DFT results

When Na2Li7Mg3Au6In3Sn3 in P3m1 is calculated with r2SCAN+rVV10, the cell volume V is 430.1 Å³ and the number of atoms in the cell is 24. When W4CoP in P4/mcc is calculated with GGA-PBE, the volume of the unit cell is 170.1 Å³ and the number of formula units Z is 2. We ran rigid-ion Morse (force field) on BaTi2O5 in Pnma and found that its cell volume V is 441.9 Å³ and its number of formula units Z is 4. We ran PET-OMat-S (machine-learned potential) on ScHg2Se3F in P-6m2 and found that its unit cell volume is 146.4 Å³ and its number of formula units Z is 1. When MoOsIr2 in P2/m is calculated with r2SCAN meta-GGA, the unit-cell volume (8 atoms) is 115.0 Å³. We ran r2SCAN meta-GGA on cubic Co3O4 and found that its unit cell volume (56 atoms) is 520.8 Å³ and its volume per atom is 9.300 Å³. We ran r2SCAN meta-GGA on Ca2PdPt3Si4 in P-4m2 and found that its cell volume V (Z = 1) is 173.7 Å³. We ran PET-OMAD-S+D3(BJ) (machine-learned potential) on Al2SeS in R3m and found that its volume of the conventional unit cell (hexagonal axes) is 262.0 Å³ and its number of formula units Z is 3. We ran r2SCAN+U on CdCr2TiO6 in R3 and found that its cell volume V (hexagonal axes, Z = 3) is 318.0 Å³. When TiCu2 in P6/mmm is calculated with HISS, the volume of the unit cell (Z = 1) is 39.50 Å³. We ran TPSS on NbVC in P3m1 and found that its cell volume V (3 atoms) is 37.69 Å³. When Ta2NiIrPt2Zn2 in C222 is calculated with GGA-PBEsol, the unit-cell volume is 230.8 Å³, the number of atoms in the cell is 16 and the volume per atom is 14.42 Å³. When MoFe3Co in Cm is calculated with r2SCAN meta-GGA (remark: doubtful), the unit cell volume is 123.4 Å³ and the number of formula units Z is 2. When Fe3Co4 in R3 is calculated with r2SCAN meta-GGA, the volume of the unit cell (hexagonal axes) is 236.0 Å³ and the number of atoms in the cell is 21. We ran r2SCAN meta-GGA on MgZnSnF6 in P312 and found that its unit cell volume is 123.9 Å³, its number of formula units Z is 1 and its volume per atom is 13.77 Å³. We ran GGA-PBEsol on TiCoSi in P-62m and found that its volume of the conventional unit cell is 113.1 Å³ and its number of formula units Z is 3.